DFT results

Calculations on Pr3Fe2Sb6 (P2/c) with r2SCAN meta-GGA yield a unit-cell volume (Z = 4) of 1173 Å³.